DFT results

tetragonal BeAl2O4 [P-4, no. 81] | DFT (PBE) | total spin moment per formula unit 0.00 μB
C15 TaCo2 [Fd-3m, no. 227] | DFT (r2SCAN) | total spin moment per formula unit 3.13 μB
tetragonal MnFeNi4Ga2 [P4/mmm, no. 123] | HISS (remark: doubtful: it relaxed to a cell whose proportions differ from the given one's by over 8%) | total spin moment per formula unit 9.46 μB
monoclinic DyTaO4 [P2/c, no. 13] | DFT (r2SCAN) (remark: not the ground state) | total spin moment per formula unit 5.00 μB
VTaO4 [P-4m2] | r2SCAN0 (remark: another spin order may be lower) | total spin moment per formula unit 2.00 μB
monoclinic SnGeS3 [P2_1/c, no. 14] | r2SCAN+rVV10 | total spin moment per formula unit 0.00 μB
monoclinic MgNiAu2O6 [C2/c, no. 15] | r2SCAN+U | total spin moment per formula unit 0.00 μB
Hf2TaW3 [R-3m] | DFT (r2SCAN) | total spin moment per formula unit 0.00 μB
orthorhombic Y12Fe2Cu2Ag3 [Immm, no. 71] | DFT (r2SCAN) (remark: the magnetic order is undecided) | total spin moment per formula unit 0.00 μB
tetragonal GdCoAgB2 [I-4m2, no. 119] | DFT (r2SCAN) (remark: another spin order may be lower) | total spin moment per formula unit 8.50 μB
monoclinic CsPuF5 [C2/c, no. 15] | r2SCAN+U | total spin moment per formula unit 4.00 μB
rhombohedral LiBiS2 [R-3m, no. 166] | hybrid DFT (HSE06) | total spin moment per formula unit 0.00 μB
orthorhombic CoGaSn [Pnma, no. 62] | DFT (r2SCAN) | total spin moment per formula unit 0.00 μB
orthorhombic ZnGaSnBi3 [Imm2, no. 44] | r2SCAN+rVV10 | total spin moment per formula unit 0.00 μB
Rb2AlBO4 [F-43m] | DFT (r2SCAN) | total spin moment per formula unit 0.00 μB
FeGa3 [P42/mnm] | r2SCAN+rVV10 | total spin moment per formula unit 0.00 μB
trigonal Ba3NiRuIrO9 [P-3m1, no. 164] | DFT (r2SCAN) | total spin moment per formula unit 1.00 μB
orthorhombic NaCuHf2Se5 [Cmcm, no. 63] | DFT (r2SCAN) | total spin moment per formula unit 0.00 μB
CoCu3 [Pmm2] | rSCAN (remark: another spin order may be lower) | total spin moment per formula unit 1.85 μB
AsSeI [P21/c] | r2SCAN+rVV10 | total spin moment per formula unit 0.00 μB
tetragonal Rb2MnCl5Br [I4mm, no. 107] | r2SCAN0 (remark: other calculations of this phase find no net moment) | total spin moment per formula unit 3.00 μB
Rb2CuF5 [P4/mmm] | hybrid DFT (HSE06) (remark: not the ground state) | total spin moment per formula unit 2.0 μB
cubic ScAuSi [F-43m, no. 216] | DFT (r2SCAN) | total spin moment per formula unit 0.00 μB
Ba7HfSn6O21 [P4/mmm] | hybrid DFT (HSE06) | total spin moment per formula unit 0.00 μB